LiAl5S8 [I-4m2, No. 119] / r2SCAN meta-GGA / unit cell volume: 624.4 Å³ / number of atoms in the cell: 28
TaSi3C4 [P3m1] / DFT (PBE) / unit cell volume: 91.66 Å³ / number of atoms in the cell: 8
Ga2PN [P-4m2, No. 115] / DFT (PBE) / unit cell volume (Z = 1): 63.88 Å³ / volume per atom: 15.97 Å³
TaNbSiTe4 [P21, No. 4] / r²SCAN+rVV10 / unit cell volume: 722.1 Å³ / number of atoms in the cell: 28